Simulation summary

barium metavanadate (C222) was studied in PBEsol, harmonic, where its PBEsol frequency of the lowest zone-center optical mode (imaginary given as negative) equals -28 cm⁻¹, its highest Γ-point phonon frequency without LO-TO splitting (PBEsol) equals 984 cm⁻¹, its lowest phonon frequency at cell-doubling q-points (PBEsol, negative if imaginary) equals -37 cm⁻¹, its PBEsol frequency of the most unstable phonon mode (negative, or 0 if no mode is unstable) equals -37 cm⁻¹ and its upper edge of the PBEsol phonon spectrum equals 1016 cm⁻¹.